Calculations on ZnMg$_2$N$_2$ (I4/mmm) with r²SCAN with the gap of HSE06, with independent particles yield a highest principal refractive index at 1550 nm of 2.71.